Calculated properties

compound; symmetry; method; result
Pb3MgSnTe5; R3m; BEEF-vdW; "conventional cell volume (hexagonal axes) 1024 Å³; number of formula units Z 3"
tetragonal Sc5SnTe4 (scandium tin telluride); I4/m; DFT (PBEsol); conventional cell volume (Z = 2) 491.1 Å³
rhombohedral InBAsBi; R3m; r2SCAN+D3(BJ); conventional cell volume (hexagonal axes, Z = 3) 293.7 Å³
rhombohedral KGdO2 (potassium gadolinium oxide); R-3m; r2SCAN meta-GGA; conventional cell volume (hexagonal axes, 12 atoms) 199.6 Å³
Hg2SnSe4; Pmn21; r2SCAN meta-GGA; "conventional cell volume 414.8 Å³; number of atoms in the cell 14"
tetragonal SrMg4O5 (strontium magnesium oxide); I4; r2SCAN+rVV10; conventional cell volume (Z = 2) 228.8 Å³
tetragonal CoNi2In3 intermetallic; P4/mmm; r2SCAN meta-GGA; "conventional cell volume 91.48 Å³; number of formula units Z 1; volume per atom 15.25 Å³"
orthorhombic Nb2InSn intermetallic; Pmm2; r2SCAN meta-GGA; "conventional cell volume 902.4 Å³; number of formula units Z 11"